DFT results

Q: What does HSE give for Ag3CuF6 [R-3]?
A: The theoretical band-gap energy is 1.7 eV.

Q: What does HSE give for Nb<sub>3</sub>ZrTi<sub>2</sub>N<sub>6</sub> [P4/mmm, No. 123]?
A: The theoretical band-gap energy is 0.0 eV.

Task: estimate the HSEsol result for AgSeO3 [P21/m] (at the lattice parameters of AgTeO3).
Answer: theoretical band-gap energy 2.2 eV

Q: What does HSE give for Tl<sub>2</sub>HAsO<sub>4</sub> [P1, No. 1]?
A: The theoretical band-gap energy is 3.5 eV.

Task: estimate the HSE result for K<sub>2</sub>BaSbH [P4/mmm, No. 123].
Answer: theoretical band-gap energy 1.1 eV

Task: estimate the r²SCAN result for TaNbIn [I4mm, No. 107].
Answer: theoretical band-gap energy 0.0 eV

Task: estimate the HSE result for FrCdAuS2 [Cmme].
Answer: theoretical band-gap energy 3.0 eV

Task: estimate the HSE result for Na4PbGe2Te6 [C2].
Answer: theoretical band-gap energy 1.5 eV

Task: estimate the HSE result for Ba<sub>2</sub>MgS<sub>2</sub>Br<sub>2</sub> [I4/mmm, No. 139].
Answer: theoretical band-gap energy 3.4 eV

Q: What does LDA give for AgCuCdSiSe4 [I-4] (on the lattice of AgCuZnSiSe4)?
A: The theoretical band-gap energy is 0.5 eV.

Q: What does HSE give for Mg<sub>2</sub>AgAlS<sub>4</sub> [I-42m, No. 121]?
A: The theoretical band-gap energy is 3.6 eV.

Q: What does HSE give for CuMnO2 [C2/m]?
A: The theoretical band-gap energy is 1.9 eV.

Q: What does HSE give for Ag2BiV3S6 [P-62m]?
A: The theoretical band-gap energy is 0.0 eV.

Q: What does HSE give for RbKNbF6 [P-31c]?
A: The theoretical band-gap energy is 2.5 eV.

Q: What does HSE give for SrZrO<sub>2</sub>Se [P4mm, No. 99]?
A: The theoretical band-gap energy is 3.3 eV.

Q: What does HSE give for Cd<sub>2</sub>Hg<sub>2</sub>ZnSe<sub>5</sub> [I-4m2, No. 119] (uniaxial strain ∥ [001]: +1%)?
A: The theoretical band-gap energy is 0.8 eV.

Q: What does AM05 give for Si<sub>5</sub>Ge<sub>3</sub>C<sub>2</sub> [Cm, No. 8] (at p = 12 GPa)?
A: The theoretical band-gap energy is 0.0 eV.

Task: estimate the r²SCAN result for BaCdS<sub>2</sub> [Pnma, No. 62].
Answer: theoretical band-gap energy 2.3 eV

Task: estimate the GGA-PBEsol result for Hg2TeS [P1] (+3.6% uniaxial strain along [100], other dimensions held).
Answer: theoretical band-gap energy 0.7 eV

Task: estimate the optB88-vdW result for Ag3Cu [I4/mmm].
Answer: theoretical band-gap energy 0.0 eV

Q: What does HSE give for In<sub>4</sub>BAs<sub>4</sub>Sb [R3m, No. 160] (at p = 3 GPa)?
A: The theoretical band-gap energy is 0.0 eV.

Task: estimate the HSE result for CsK<sub>5</sub>As<sub>2</sub> [P3m1, No. 156] (same cell size and shape as CsK<sub>5</sub>P<sub>2</sub>).
Answer: theoretical band-gap energy 0.7 eV

Q: What does HSE give for C<sub>6</sub>H<sub>3</sub>Cl<sub>2</sub>OTl [P2<sub>1</sub>/c, No. 14]?
A: The theoretical band-gap energy is 3.8 eV.

Q: What does HSE give for Li<sub>3</sub>SbO<sub>4</sub> [P2/c, No. 13]?
A: The theoretical band-gap energy is 5.2 eV.

Q: What does HSE give for Ba2CeBe2P4 [C2/m]?
A: The theoretical band-gap energy is 1.0 eV.

Q: What does r²SCAN give for a Ba<sub>2</sub>RuO<sub>2</sub>Se<sub>2</sub>(010) slab [C2/m, No. 12] (8.0 Å thin film)?
A: The theoretical band-gap energy is 0.2 eV.

Q: What does HSE give for a Hf<sub>5</sub>TiN<sub>5</sub>(100) slab [C2/m, No. 12] (4.7 Å thin film)?
A: The theoretical band-gap energy is 0.0 eV.

Task: estimate the HSE result for cubic BSb (at the r2SCAN geometry).
Answer: theoretical band-gap energy 1.2 eV

Q: What does HSE give for MgFeRh<sub>2</sub>C [P4/mmm, No. 123]?
A: The theoretical band-gap energy is 0.0 eV.

Task: estimate the r²SCAN result for GeSi<sub>5</sub> [Imm2, No. 44] (at p = 6 GPa).
Answer: theoretical band-gap energy 0.7 eV

Q: What does HSE give for C11H14Cl3NO6 [P21]?
A: The theoretical band-gap energy is 5.5 eV.

Q: What does r2SCAN+D3(BJ)-ATM give for Nb<sub>5</sub>RuGe<sub>2</sub> [P-4m2, No. 115]?
A: The theoretical band-gap energy is 0.0 eV.